| formula | space group | system | method | remark | density of states within about 0.4 eV of the Fermi level [states/eV per atom] |
|---|---|---|---|---|---|
| PtYCa2Sr | No. 10 | - | DFT-PBEsol | - | 0.783 |
| ordered Ge0.5Si4.5C | No. 156 | - | rMS-RPBEl | - | 0.103 |
| AlTa2Zr3C2 | No. 156 | neutral zirconium-site vacancy (VZr) (site 3 of 3), 32-site supercell | TM | - | 0.616 |
| A15 V3Si | No. 223 | chromium at the vanadium position (Cr_V), doped with 4.17% chromium | DFT-HSE06 | doubtful: the cells may differ in a second way, such as a distortion that only some of them made, so their differences needn't come from the stated change | 0.821 |
| Ir4TiLa2Ge3 | No. 21 | copper at the iridium position (CuIr) (site 1 of 3), 1 out of 12 | r2SCAN+rVV10 | - | 0.656 |
| TaSn2 | P3112 | - | MVS | - | 0.385 |
| Ga6N2P2SbAs | P1 | on the lattice of Al6N2P2SbAs | DFT-HSE06 | - | 0.024 |
| ordered Sn0.4Ge0.2Si0.4 | No. 2 | lead at the tin position (PbSn) (next to 1 Ge, 2 Si and 1 Sn), 1 out of 12 | HSE12s | - | 0.042 |